Ca7Ge3N2 (space group Cmmm) by Meep, on r2SCAN → wire-grid extinction ratio at 193 nm 7.6 dB, wire-grid transmittance at 193 nm 21 %